Within r2SCAN meta-GGA, Re14RuOs [Amm2] is found to have a 1/α at 30.4 nm (TDDFT) of 37.1 nm, a 1/α at 58.4 nm (TDDFT) of 3.9 nm, a TD-DFT reflectivity R at λ = 30.4 nm of 0.29 % and a TD-DFT reflectivity R at λ = 58.4 nm of 49.6 %.

Within r2SCAN meta-GGA, Re2IrB6 [P-62m] is found to have a 1/α at 30.4 nm (TDDFT) of 29.9 nm, a 1/α at 58.4 nm (TDDFT) of 5.4 nm, a TD-DFT reflectivity R at λ = 30.4 nm of 1.24 % and a TD-DFT reflectivity R at λ = 58.4 nm of 46.1 %.